First-principles data

Cr$_{2}$TeO$_{6}$ (space group P4$_{2}$/mnm) / r²SCAN+U / modulus of the Cr atomic spin moment with SO coupling 2.40 Bohr magnetons
CdZnSi$_{2}$As$_{4}$ (space group I-4), mobile holes (h⁺) / HSE06 + spin-orbit coupling / thermoelectric power (TEP) at 900 K with doping of 1e+18 per cubic centimetre 661 μV/K / thermoelectric power (TEP) at 900 K with doping of 1e+19 per cubic centimetre 464 μV/K / thermoelectric power (TEP) at 900 K with doping of 1e+20 per cubic centimetre 277 μV/K / thermoelectric power (TEP) at 900 K with doping of 1e+21 per cubic centimetre 129 μV/K
chalcopyrite AgInS2 (space group I-42d), Fe on In's site / r²SCAN, against HSE06's band edges / acceptor charge transition level referenced to the VBM 1.39 eV / deepest defect energy level (above the VBM or below the CBM, whichever is closer) 0.08 eV
Sc$_{5}$CoGa$_{2}$ (space group Pbam) / DFT (r2SCAN) / ⟨q$_{Bader}$⟩(Sc) 1.33 e / ⟨q$_{Bader}$⟩(Co) -2.47 e / ⟨q$_{Bader}$⟩(Ga) -2.08 e
MnNb$_{4}$O$_{12}$ (space group P1), temp. 600 K / r²SCAN+U / cubic anharmonic force as a percentage of the harmonic force at classical thermal displacements 20 / Γ$_{4ph}$ as a percentage of Γ$_{total}$ for heat-carrying phonons 12 / percentage contribution of tunneling to thermal conductivity 28
MgCdTeSe (space group R3m), Cd vacancy / r²SCAN+rVV10 with HSE06 band edges (remark: further charges may be stable) / number of singly occupied orbitals in the -1 charge state 1 / number of singly occupied orbitals in the -2 charge state 0.00
Ca$_{2}$ZnSi$_{3}$ (space group Fmmm) / DFT (r2SCAN) / formation enthalpy -0.5 eV/atom
SrCaIrAuIn$_{4}$ (space group P1), +2% (001) biaxial strain / r²SCAN+SOC / electronic density of states near the Fermi level (within about 0.4 eV) 0.451 states/eV per atom
orthorhombic GeS2 (space group Fdd2), at 600 K / r²SCAN+rVV10 / lattice thermal conductivity along the a axis within a single 100 nm grain 0.70 W/(m·K) / single-grain lattice thermal conductivity κ$_{l}$ (b axis, 100 nm grain) 0.62 W/(m·K) / c-axis lattice thermal conductivity of a single 100 nm grain 0.33 W/(m·K)
AgAuSb4 (space group P2/m) / r²SCAN+rVV10 / avg. Bader vol. (Ag) 20.9 Å³ / avg. Bader vol. (Au) 24.0 Å³ / avg. Bader vol. (Sb) 25.9 Å³
ordered GeTe$_{0.8}$Se$_{0.2}$ (space group I4/mmm) / HSE06 + spin-orbit coupling / ratio of a-axis electrical conductivity to relaxation time at 300 K without doping 0.027 ×10¹⁸ per Ω m s / ratio of a-axis electrical conductivity to relaxation time at 600 K without doping 1.1 ×10¹⁸ per Ω m s / ratio of a-axis electrical conductivity to relaxation time at 900 K without doping 5.3 ×10¹⁸ per Ω m s / intrinsic σ/τ along c at 600 K 0.82 ×10¹⁸ per Ω m s / intrinsic σ/τ along c at 900 K 3.8 ×10¹⁸ per Ω m s
Si with an a-Si$_{0.8}$La$_{0.2}$O$_{1.16}$N$_{0.5}$ overlayer / r²SCAN with hybrid band edges (remark: a learned potential made the glass; this method failed its lab check) / CBO (insulator minus the semiconductor) 1.963 eV / VBO (barrier for holes from the semiconductor into the insulator) 2.996 eV
K$_{6}$WAs$_{4}$ (space group P6$_{3}$mc) / r²SCAN+rVV10 / formation enthalpy -0.6 eV/atom
Cr2Se3 (space group R-3c) / r²SCAN+rVV10 / magnetic moment per atom 1.2 Bohr magnetons per atom
fluorite CaF$_{2}$, calcium divacancy / hybrid DFT (HSE06) (remark: the host may rearrange around v_Ca–v_Ca(0); another spin is within 0.1 eV) / net magnetic moment of the defect with charge 0 0 Bohr magnetons
BaNbTeO$_{6}$ (space group P-31c) / hybrid DFT (HSE06) / calculated energy gap including spin-orbit interaction 0.00 eV